{"compound": "MoCr4Al", "space_group": "F-43m", "method": "DFT-r2SCAN", "Fermi-level DOS projected onto Mo 4d orbitals (per eV per Mo atom)": 0.35, "Fermi-level DOS projected onto Cr 3d orbitals (per eV per Cr atom)": 0.65, "Fermi-level DOS projected onto Al 3p orbitals (per eV per Al atom)": 0.087}
{"compound": "SrBiO3", "space_group": "R-3c", "method": "DFT-r2SCAN", "Fermi-level DOS projected onto Sr 4d orbitals (per eV per Sr atom)": 0.013, "Fermi-level DOS projected onto Bi 6s orbitals (per eV per Bi atom)": 0.24, "Fermi-level DOS projected onto Bi 6p orbitals (per eV per Bi atom)": 0.049, "Fermi-level DOS projected onto O 2p orbitals (per eV per O atom)": 0.18}
{"compound": "La2PdCu3", "space_group": "Fmmm", "method": "DFT-r2SCAN", "Fermi-level DOS projected onto La 5d orbitals (per eV per La atom)": 1.22, "Fermi-level DOS projected onto La 4f orbitals (per eV per La atom)": 0.12, "Fermi-level DOS projected onto Pd 4d orbitals (per eV per Pd atom)": 0.14, "Fermi-level DOS projected onto Cu 3d orbitals (per eV per Cu atom)": 0.085}
{"compound": "HfMn6Sn6", "space_group": "P6/mmm", "method": "DFT-r2SCAN", "Fermi-level DOS projected onto Hf 5d orbitals (per eV per Hf atom)": 0.70, "Fermi-level DOS projected onto Mn 3d orbitals (per eV per Mn atom)": 1.11, "Fermi-level DOS projected onto Sn 5s orbitals (per eV per Sn atom)": 0.048, "Fermi-level DOS projected onto Sn 5p orbitals (per eV per Sn atom)": 0.26}